Computed values

Within r²SCAN, sodium indate (P6₃/mmc) is found to have a volume of the conventional unit cell of 100.2 Å³ and a number of atoms in the cell of 8.
dolomite-type BaTi(BO3)2 (R-3) was studied in r²SCAN, where its volume of the conventional unit cell (hexagonal axes) equals 361.2 Å³ and its number of atoms in the cell equals 30.
MoIrCu2Al2 (Fmm2) was studied in GGA-PBEsol, where its volume of the conventional unit cell (Z = 4) equals 328.4 Å³.
Within RPBE, titanium monosilicide (Cmmm) is found to have a volume of the conventional unit cell (Z = 2) of 59.49 Å³.
ordered InSb₀.₂₅P₀.₇₅ (P4̄3m) was studied in MACE-MPA-0+D3(BJ) (machine-learned potential), where its volume of the conventional unit cell equals 223.7 Å³ and its number of atoms in the cell equals 8.
Within MACE-MPA-0 (machine-learned potential), LiCsI₂ (P3̄m1) is found to have a volume of the conventional unit cell of 165.8 Å³, a number of formula units Z of 1 and a volume per atom of 41.46 Å³.
AuPdSb₄ (P4/mmm) was studied in SevenNet-l3i5 (machine-learned potential), where its volume of the conventional unit cell equals 152.7 Å³ and its number of formula units Z equals 1.
Within SevenNet-l3i5 (machine-learned potential), TmRbSe₂ (R3̄m) is found to have a volume of the conventional unit cell (hexagonal axes) of 365.8 Å³ and a number of formula units Z of 3.
Within GGA-PBEsol, MnBa₂HgO₄ (P4/mmm) is found to have a volume of the conventional unit cell (Z = 1) of 144.2 Å³ and a volume per atom of 18.02 Å³.
Within GGA-PBEsol, CrMoNi8 (P4/m) is found to have a volume of the conventional unit cell of 108.3 Å³, a number of atoms in the cell of 10 and a volume per atom of 10.83 Å³.
Within DFT-LDA, In₂VNb₅ (I4/mmm) is found to have a volume of the conventional unit cell of 281.0 Å³, a number of formula units Z of 2 and a volume per atom of 17.56 Å³.
Within GGA-PBEsol, RhBa₄P (P1̄) is found to have a volume of the conventional unit cell of 271.5 Å³ and a number of atoms in the cell of 6.
HfScB₄ (Immm) was studied in r²SCAN, where its volume of the conventional unit cell equals 119.3 Å³ and its number of formula units Z equals 2.
Within r²SCAN, TiHfCSi (R3m) is found to have a volume of the conventional unit cell (hexagonal axes) of 171.7 Å³ and a number of atoms in the cell of 12.
Within DFT-LDA, GaInB₂N₄ (Pm) is found to have a volume of the conventional unit cell of 82.55 Å³, a number of formula units Z of 1 and a volume per atom of 10.32 Å³.
Within PET-MAD-S 1.6 (machine-learned potential), CuAu-ordered CuInTe2 (P-4m2) is found to have a volume of the conventional unit cell (4 atoms) of 121.3 Å³ and a volume per atom of 30.31 Å³.